Calculated properties

formula & symmetry & method & net moment [μB per atom] \\
\hline
CsMnCl₃ (cesium manganese chloride) & R3̄m & r2SCAN+U+rVV10 & 0.00 \\
LiInSe₂ (lithium indium selenide) & I4₁/amd & r2SCAN & 0.00 \\
CsEuMgSe3 & Cmcm & r2SCAN+rVV10 & 0.00 \\
Th₃PaC₄ (thorium protactinium carbide) & Fmm2 & r2SCAN & 0.00 \\